Calculated properties

compound  functional  remark  result
epitaxial Y2O3 gate dielectric on Si(111)  r2SCAN with HSE06 band edges  this method failed its lab check  hole tunneling barrier 3.07 eV; E_c(insulator) − E_v(semiconductor) 2.43 eV
Pb3Pt on amorphous Al2O3  r2SCAN with HSE06 band edges  a learned potential made the glass; doubtful  E_F − E_v at the interface 4.307 eV
a-HfO2–crystalline MoTaC2 interface, interfacial oxygen 4.5 nm⁻²  r2SCAN with HSE06 band edges  a learned potential made the glass; doubtful  E_F − E_v at the interface 3.827 eV
a-ZrO2–crystalline TaAlC2 interface  r2SCAN with HSE06 band edges  a learned potential made the glass; doubtful  E_F − E_v at the interface 3.474 eV